Simulation summary

| formula | space group | case | method | remark | result | measured |
|---|---|---|---|---|---|---|
| monoclinic Ba₃MoO₆ | C2/m, #12 | (001)-plane biaxial strain: -0.75% | r2SCAN+D3(BJ)-ATM | - | mean electronic relative permittivity 4.477; long-wavelength refractive index (mean over directions) 2.116 | - |
| NaBaLaBr6 | P3 | - | GAM | - | mean electronic relative permittivity 4.051; long-wavelength refractive index (mean over directions) 2.013; birefringence (extraordinary less ordinary index) 0.074 | - |
| tetragonal AgGaS₂ | - | - | PBEsol | doubtful | mean electronic relative permittivity 7.594; long-wavelength refractive index (mean over directions) 2.756 | electronic permittivity = 5.7 (chalcopyrite), refractive index = 2.32 (chalcopyrite) |
| rhombohedral RbKNb₂O₆ | R3m, #160 | - | AM05 | - | mean electronic relative permittivity 5.311; long-wavelength refractive index (mean over directions) 2.304; birefringence (extraordinary less ordinary index) -0.138 | - |